PBEsol on HSE06 bands with spin–orbit coupling gives holes in GeSi3 (P-4m2) a conductivity mass at 300 K (a) of 0.36 m_e and a conductivity mass at 300 K (c) of 0.39 m_e.